DFT results

When a scandium substitutional on aluminum paired with a beryllium substitutional on aluminum in w-AlN is calculated with HSE, the Eb for EF at the VBM (energy released on pairing) is 0.14 eV, the Eb for EF at midgap (energy released on pairing) is 0.10 eV, the Eb for EF at the CBM (energy released on pairing) is 0.10 eV and the Eb for neutral defects (energy released on pairing) is 0.09 eV.
We ran HSE on a scandium substitutional on hafnium paired with a scandium substitutional on hafnium in HfZrO₄ [Pc, #7] (long-range-ordered alloy) (remark: the host may rearrange around Sc_Hf–Sc_Hf(+1); the host may rearrange around Sc_Hf(+1)) and found that its Eb for Fermi level at the host's own trapped hole's level (energy released on pairing) is 0.96 eV.
We ran HSE on a vacant zinc site paired with a magnesium substitutional on zinc in wurtzite ZnO [P6₃mc, #186] and found that its Eb for EF at the VBM (energy released on pairing) is -0.01 eV, its Eb for EF at midgap (energy released on pairing) is 0.00 eV, its Eb for EF at the CBM (energy released on pairing) is 0.00 eV and its Eb for neutral defects (energy released on pairing) is -0.01 eV.
When a magnesium substitutional on hafnium paired with a lutetium substitutional on hafnium in monoclinic HfO₂ is calculated with HSE (remark: the host may rearrange around Lu_Hf–Mg_Hf(+1); the host may rearrange around Mg_Hf(+1)), the Eb for (Lu_Hf–Mg_Hf)¹⁺ from Lu_Hf⁰ + Mg_Hf¹⁺ (energy released on pairing) is 0.58 eV.
We ran HSE on an interstitial copper atom paired with an aluminum substitutional on silicon in quartz (SiO₂) [P3₂21, #154] (remark: the host may rearrange around Al_Si–Cu_i(-2); the host may rearrange around Cu_i(-1)) and found that its Eb for (Al_Si–Cuᵢ)²⁻ from Al_Si¹⁻ + Cuᵢ¹⁻ (energy released on pairing) is -0.41 eV.
We ran r²SCAN on a vacant indium site paired with a molybdenum substitutional on indium in bixbyite In₂O₃ and found that its Eb for (Mo_In–Va_In)⁰ from Mo_In¹⁺ + Va_In¹⁻ (energy released on pairing) is 4.10 eV.
We ran r²SCAN on Hf on Ge's site next to a vacancy of Ge in α-quartz GeO2 [P3121] (remark: Hf_Ge–v_Ge(-2) can rearrange into a lower defect; v_Ge can rearrange into a lower defect) and found that its Eb for (Hf_Ge–Va_Ge)²⁻ from Hf_Ge⁰ + Va_Ge²⁻ (energy released on pairing) is 1.56 eV.
We ran HSE on O on N's site next to Sn on Ga's site in wurtzite GaN [P63mc] and found that its Eb for EF at the VBM (energy released on pairing) is -0.73 eV, its Eb for EF at midgap (energy released on pairing) is -0.73 eV, its Eb for EF at the CBM (energy released on pairing) is 0.77 eV and its Eb for neutral defects (energy released on pairing) is 0.77 eV.
When C on As's site next to Zn on Ga's site in zinc-blende GaAs [F-43m] is calculated with r²SCAN, the Eb for (C_As–Zn_Ga)²⁻ from C_As¹⁻ + Zn_Ga¹⁻ (energy released on pairing) is -0.38 eV.
We ran HSE on an interstitial hydrogen atom paired with a nitrogen substitutional on oxygen in InGaZnO₄ [P2/m, #10] (long-range-ordered alloy) and found that its Eb for EF at midgap (energy released on pairing) is 0.80 eV, its Eb for EF at the CBM (energy released on pairing) is 1.43 eV and its Eb for neutral defects (energy released on pairing) is 2.29 eV.
We ran HSE on an interstitial copper atom paired with a lanthanum substitutional on aluminum in α-Al₂O₃ [R3̄c, #167] (remark: La_Al–Cu_i(+4) may not be converged) and found that its Eb for EF at the VBM (energy released on pairing) is -0.73 eV.
We ran r²SCAN on a hafnium substitutional on zirconium paired with a carbon substitutional on oxygen in monoclinic ZrO₂ [P2₁/c, #14] (remark: C_O–Hf_Zr(+6) may not be converged; C_O(+6) may not be converged) and found that its Eb for (C_O–Hf_Zr)⁶⁺ from C_O⁶⁺ + Hf_Zr⁰ (energy released on pairing) is 0.07 eV.
We ran HSE on Mg on B's site next to a vacancy of B in BN [F-43m] (remark: Mg_B–v_B(+1) can rearrange into a lower defect; the host may rearrange around Mg_B–v_B(+1); Mg_B–v_B can rearrange into a lower defect) and found that its Eb for EF at the VBM (energy released on pairing) is 1.09 eV.
We ran HSE on a vacant molybdenum site paired with a tungsten substitutional on molybdenum in molybdenite (MoS₂) [P6₃/mmc, #194] and found that its Eb for (W_Mo–Va_Mo)⁰ from W_Mo⁰ + Va_Mo⁰ (energy released on pairing) is -0.11 eV, its Eb for (W_Mo–Va_Mo)¹⁻ from W_Mo⁰ + Va_Mo¹⁻ (energy released on pairing) is -0.12 eV and its Eb for (W_Mo–Va_Mo)²⁻ from W_Mo⁰ + Va_Mo²⁻ (energy released on pairing) is -0.04 eV.
We ran r²SCAN on a vacant nitrogen site paired with a carbon substitutional on silicon in beta-Si₃N₄ [P6₃/m, #176] (remark: C_Si–v_N can rearrange into a lower defect) and found that its Eb for (C_Si–Va_N)³⁺ from C_Si⁰ + Va_N³⁺ (energy released on pairing) is 3.23 eV, its Eb for (C_Si–Va_N)¹⁺ from C_Si⁰ + Va_N¹⁺ (energy released on pairing) is 2.72 eV, its Eb for (C_Si–Va_N)⁰ from C_Si⁰ + Va_N⁰ (energy released on pairing) is 2.49 eV, its Eb for (C_Si–Va_N)¹⁻ from C_Si⁰ + Va_N¹⁻ (energy released on pairing) is 1.93 eV and its Eb for (C_Si–Va_N)²⁻ from C_Si¹⁻ + Va_N¹⁻ (energy released on pairing) is 2.31 eV.
We ran PBE0 on N on O's site next to Si on La's site in hexagonal La2O3 [P-3m1] (remark: the host may rearrange around N_O(+2)) and found that its Eb for (N_O–Si_La)³⁺ from N_O²⁺ + Si_La¹⁺ (energy released on pairing) is 0.61 eV.
When B on Si's site next to interstitial F in 4H-SiC [P63mc] is calculated with HSE (remark: B_Si–F_i can rearrange into a lower defect), the Eb for EF at the VBM (energy released on pairing) is 1.65 eV, the Eb for EF at midgap (energy released on pairing) is 0.69 eV, the Eb for EF at the CBM (energy released on pairing) is -0.59 eV and the Eb for neutral defects (energy released on pairing) is 3.53 eV.
We ran HSE on C on O's site next to a vacancy of O in β-Ga2O3 [C2/m] and found that its Eb for EF at midgap (energy released on pairing) is -0.27 eV, its Eb for EF at the CBM (energy released on pairing) is 0.68 eV and its Eb for neutral defects (energy released on pairing) is 0.49 eV.
When a tellurium substitutional on phosphorus paired with a magnesium substitutional on gallium in zinc-blende GaP is calculated with HSE, the Eb for (Mg_Ga–Te_P)⁰ from Mg_Ga¹⁻ + Te_P¹⁺ (energy released on pairing) is 0.49 eV.